According to r²SCAN, Ba1 La2 Mn1 S4 Se1 (I4/mcm) has a unit cell volume of 911.2 Å³, a number of formula units Z of 4 and a volume per atom of 25.31 Å³.
At the MACE-MPA-0 (machine-learned potential) level, Ge5S3Se2 (Imm2) shows a volume of the unit cell of 431.9 Å³, a number of formula units Z of 2 and a volume per atom of 21.59 Å³.
At the PBEsol level, C1 K1 (P-62m) shows a unit cell volume (12 atoms) of 277.6 Å³ and a volume per atom of 23.14 Å³.
At the MACE-MPA-0 (machine-learned potential) level, ZrGeN2 (P4/mmm) shows a cell volume of 49.06 Å³ and a number of atoms in the cell of 4.
According to HSE06, Ni2 Sr1 Zn3 (P6/mmm) has a unit cell volume of 101.5 Å³, a number of formula units Z of 1 and a volume per atom of 16.92 Å³.
According to SevenNet-l3i5 (machine-learned potential), Al1 C1 Nb1 Ti1 (P-6m2) has a conventional cell volume of 114.9 Å³ and a number of formula units Z of 2.
At the r²SCAN+rVV10 level, As2 Ba2 Sn1 (P2₁/c) shows a unit cell volume of 663.6 Å³ and a number of atoms in the cell of 20.
According to PBE, K2 O6 Ta1 W1 (Fm-3m) has a cell volume V (Z = 4) of 508.4 Å³ and a volume per atom of 12.71 Å³.
According to PBE+U, GdGaBi2 (I-42d) has a volume of the conventional unit cell (32 atoms) of 913.6 Å³ and a volume per atom of 28.55 Å³.
According to vdW-DF3-opt1, As2 La3 S1 (Immm) has a unit cell volume (Z = 2) of 330.3 Å³ and a volume per atom of 27.52 Å³.
According to LDA, Bi2 Ge3 Se2 Te4 (R3m) has a unit cell volume (hexagonal axes, Z = 3) of 894.9 Å³.
At the r²SCAN level, Cu2 O5 Sc2 (Pna2₁) shows a unit cell volume (Z = 4) of 403.6 Å³ and a volume per atom of 11.21 Å³.